DFT results

ZrAgAu (space group P-6m2) by r2SCAN → volume of the unit cell 55.53 Å³, number of atoms in the cell 3, volume per atom 18.51 Å³
LiCu2Se2 (space group P-4m2) by r2SCAN → volume of the unit cell 95.95 Å³, number of formula units Z 1
Bi6Se5 (space group C2/m) by r2SCAN → volume of the unit cell 655.3 Å³, number of atoms in the cell 22, volume per atom 29.79 Å³
MgZnO2 (space group Pmn2_1) by rigid-ion Morse (force field) → volume of the unit cell 94.76 Å³, number of formula units Z 2, volume per atom 11.84 Å³
Hf2ZrN2 (space group R-3m) by PET-OMAD-S (machine-learned potential) → volume of the unit cell (hexagonal axes, Z = 3) 206.8 Å³
TiReSeTe3 (space group P3m1) by r²SCAN+rVV10 → volume of the unit cell (Z = 1) 152.1 Å³
Ba2Sr3Si7 (space group P-62m) by r2SCAN → volume of the unit cell 319.1 Å³, number of atoms in the cell 12, volume per atom 26.59 Å³
K5AgO (space group C2/c) by r2SCAN → volume of the unit cell 1207 Å³, number of atoms in the cell 28
Cs3Bi3O8 (space group P-3m1) by r²SCAN+D3 → volume of the unit cell (14 atoms) 296.9 Å³
Mg5Zr3Ta (space group Imm2) by r2SCAN → volume of the unit cell 397.0 Å³, number of atoms in the cell 18
Li2GeI4 (space group Imma) by r2SCAN → volume of the unit cell 931.3 Å³, number of formula units Z 4
Be(BF4)F (space group P-62c) by r2SCAN → volume of the unit cell 753.1 Å³, number of formula units Z 6
Sc2CF2 (space group Pmmn) by r²SCAN+rVV10 → volume of the unit cell (Z = 2) 128.8 Å³
LiCu2VO4 (space group P-42m) by r2SCAN → volume of the unit cell 88.64 Å³, number of formula units Z 1, volume per atom 11.08 Å³
In4AlN5 (space group R3m) by r²SCANh → volume of the unit cell (hexagonal axes) 432.4 Å³, number of formula units Z 3, volume per atom 14.41 Å³
Ni5Si (space group P-62m) by LDA → volume of the unit cell (Z = 1) 60.43 Å³
ZrIBr (space group P-3m1) by r²SCAN+rVV10 → volume of the unit cell 334.0 Å³, number of formula units Z 4
WCr6Pt (space group Pm-3) by r2SCAN → volume of the unit cell (8 atoms) 110.9 Å³
Nb7Ga (space group Im-3m) by PBE → volume of the unit cell 284.6 Å³, number of atoms in the cell 16
NiRh (space group I4_1/amd) by PBE → volume of the unit cell (Z = 4) 100.1 Å³
Li5Sc4NbRh4CdSn5 (space group I-4) by r²SCANh → volume of the unit cell (40 atoms) 687.6 Å³, volume per atom 17.19 Å³
Ta3W2V (space group P4/mmm) by PBEsol → volume of the unit cell 96.98 Å³, number of formula units Z 1
ordered Hf0.5Ti0.5VO4 (space group Pm) by MACE-MPA-0 (machine-learned potential) → volume of the unit cell 215.3 Å³, number of atoms in the cell 12
bismuth (space group Fm-3m) by SevenNet-l3i5 (machine-learned potential) → volume of the unit cell 126.4 Å³, number of atoms in the cell 4
La7PmBi7IO32 (space group P1) by PBEsol → volume of the unit cell 698.9 Å³, number of atoms in the cell 48
γ-Cu3Sn (space group Fm-3m) by PET-OMat-S (machine-learned potential) → volume of the unit cell 232.7 Å³, number of formula units Z 4
Mg2P3O6F7 (space group R32) by PBE → volume of the unit cell (hexagonal axes) 1318 Å³, number of formula units Z 3
pyrite-type FeTe2 (space group Pa-3) by LDA → volume of the unit cell (Z = 4) 228.2 Å³
CrAsS4 (space group P2/c) by PBE → volume of the unit cell 277.1 Å³, number of formula units Z 2
PbGe3 (space group I-42d) by HSE06 → volume of the unit cell (Z = 4) 430.9 Å³
LaNiAl (space group P-62m) by PBEsol → volume of the unit cell 174.2 Å³, number of formula units Z 3
Rh6CoNiAl8 (space group I4/mmm) by MACE-MPA-0 (machine-learned potential) → volume of the unit cell (32 atoms) 420.3 Å³